DFT results

r2SCAN run on Fe3Ge (Pm-3m) finished: magnetic moment per formula unit = 7.8 μB
r2SCAN+rVV10 run on BiGdO2Br2 (P4mm, no. 99) finished: M_tot per f.u. = 0.00 μB
HSE06 run on FeAgCl3I (P1, no. 1) (remark: another spin order may be lower) finished: magnetic moment per formula unit = 5.00 μB
HSEsol run on Be4CdTe5 (I-4m2, no. 119) finished: net moment per formula unit = 0.00 μB
r2SCAN run on AuCu11La12O36 (P-1, no. 2) finished: magnetic moment = 0.01 μB/formula unit
r2SCANh run on SnCdLu2O6 (Cm, no. 8) finished: total magnetic moment per formula unit = 0.00 μB
r2SCAN+rVV10 run on Zn4Pt5Mn (P4/mmm, no. 123) (remark: other calculations of this phase find no net moment) finished: magnetic moment per formula unit = 4.50 μB
r2SCAN+U run on tetragonal Ruddlesden–Popper La4310 (remark: the magnetic order is undecided) finished: net magnetic moment = 4.00 μB per formula unit
r2SCAN+rVV10 run on La2SbN (P4/nmm) finished: total magnetic moment per formula unit = 0.00 μB
PBE+U run on VMn2Rb3O6 (P-1, no. 2) finished: magnetic moment = 0.00 μB/formula unit
HSE06+D3 run on hafnium triselenide (P2_1/m, no. 11) finished: net moment per formula unit = 0.00 μB
LDA run on Tc2Ti2Zr (I4/mmm, no. 139) finished: magnetic moment = 0.00 μB/formula unit